Computed values

Formula, Space group, System, experimental value, Method, Remark, Result
Y3Co7Al2, R-3m, -, -, r2SCAN, -, 11 component of the elastic stiffness tensor in Voigt notation 186 GPa; 12 component of the elastic stiffness tensor in Voigt notation 86.5 GPa; 13 component of the elastic stiffness tensor in Voigt notation 73.5 GPa; 33 component of the elastic stiffness tensor in Voigt notation 212 GPa; 44 component of the elastic stiffness tensor in Voigt notation 49.0 GPa; 14 component of the elastic stiffness tensor in Voigt notation 16.9 GPa
monoclinic Al2SSe2, "Cc, No. 9", -, -, PET-OMAD-S+D3(BJ) (machine-learned potential), -, lowest optical phonon frequency at Γ (imaginary shown as negative) 67.21 cm⁻¹
monoclinic scandium hafnium nitride (Sc3Hf2N4), "C2/m, No. 12", (201) surface plane, -, r2SCAN, -, WF 3.1 eV
monoclinic niobium molybdenum tungsten selenide (Nb2MoWSe8), "Pm, No. 6", ε_biax = +2% in the (001) plane, -, rSCAN, -, computed E_gap 0.0 eV
CaSnS3, R-3c, -, "CaSnS3 (orthorhombic, Pnma): band gap = 1.72 eV (film)", HSE06, -, computed E_gap 1.1 eV
monoclinic lanthanum rhodium germanide (La2RhGe2), "C2/m, No. 12", -, -, r2SCAN, -, unscreened Drude plasma energy 2.41 eV; lowest unscreened intraband plasma energy over electric-field directions 1.96 eV; energy of the lowest-lying plasmon 13.92 eV; solar absorptance of an opaque sample 50 %; visible light transmittance of a 10 nm film 27 %; bandwidth of hyperbolic dispersion 0.00 eV
V4FeNi5, P4/mmm, -, -, r2SCAN, -, EFG V_zz (Fe) 3.97 ×10²¹ V/m²; quadrupole asymmetry parameter for iron 0.00
trigonal tungsten rhenium nitride (WRe2N), "P3m1, No. 156", -, -, r2SCAN, -, shear modulus G 206 GPa; Young modulus 526 GPa
TlBiOSe, P4/nmm, -, -, r²SCAN+rVV10 shifted to the HSE06 gap, -, n(0) 3.46; optical dielectric constant 11.9; n at 589 nm 4.75; long-wavelength birefringence 0.302; birefringence at 589 nm 1.223; direct absorption edge (α = 1 μm⁻¹) 1.33 eV
monoclinic magnesium cadmium mercury selenide (Mg2CdHgSe4), "Cm, No. 8", "(010) surface plane, 6.4 Å thick layer", -, HSE06, -, conduction band minimum below the vacuum level 3.7 eV
CaAg2TiS4, I-42m, -, -, r2SCAN, -, maximum polar-mode LO frequency ω_LO 450 cm⁻¹
monoclinic barium rhodium nitride (Ba8Rh2N), "C2/m, No. 12", -, -, r²SCAN+rVV10, -, formation enthalpy -0.3 eV atom⁻¹
monoclinic lead bismuth vanadium oxide (Pb3BiV3O12), "Cc, No. 9", -, -, r²SCAN+D4, -, formation enthalpy -2.1 eV atom⁻¹
cubic indium aluminum phosphide (In7AlP8), "F-43m, No. 216", "P-on-In antisite defect, 4a position with (x, y, z) = (0, 0, 0)", -, r²SCAN+rVV10 with HSE06 band edges, further charges may be stable, emission FWHM at 300 K for hole capture in charge state +1 0.28 eV
orthorhombic copper magnesium platinum oxide (CuMgPt2O6), "Cmmm, No. 65", -, -, r2SCAN, -, total magnetic moment per atom 0.0 μ_B/atom
Na3USe4, Cmmm, -, -, r²SCAN+rVV10 shifted to the HSE06 gap, -, computed onset–gap separation (E_onset − E_gap) 0.15 eV; direct absorption edge (α = 10 μm⁻¹) 2.48 eV; direct-transition absorption coefficient α(589 nm) 2.2 per μm; theoretical maximum power conversion efficiency of a 0.5 μm thick solar cell from direct absorption 21.8 %